| formula | symmetry | functional | cooling rate of a hot electron by polar phonons [eV/ps] | time between a hot electron's emissions of polar phonons [fs] | mass of a hot electron [mₑ] | cooling rate of a hot hole by polar phonons [eV/ps] | time between a hot hole's emissions of polar phonons [fs] | mass of a hot hole [mₑ] |
|---|---|---|---|---|---|---|---|---|
| Na1 Nb1 S2 | P6$_{3}$/mmc | r2SCAN | 0.401 | 50.6 | 0.673 | 0.415 | 49.4 | 0.693 |